## Ba1 Pt2 Zn2 (No. 139)
vdW-DF3-opt2 results
unit-cell volume (10 atoms): 207.9 Å³
volume per atom: 20.79 Å³

## magnetite (Fe3O4) (Fd-3m)
PBE results
remark: not the ground state
unit-cell volume (56 atoms): 617.9 Å³